Computed values

Crystal  Space group  Method  Result
FeRu3Ga2  Amm2, orthorhombic  r2SCAN meta-GGA  cell volume (Z = 2) 160.4 Å³
ordered Ga0.375Al0.625As  R3m, rhombohedral  PET-OMAD-S (machine-learned potential)  cell volume (hexagonal axes, 48 atoms) 1097 Å³
CoAu2Mo2Te5  R-3m, rhombohedral  r2SCAN+rVV10  cell volume (hexagonal axes) 1418 Å³; number of atoms in the cell 60
RbScS2  R-3m, rhombohedral  PET-OMat-S (machine-learned potential)  cell volume (hexagonal axes) 296.3 Å³; number of atoms in the cell 12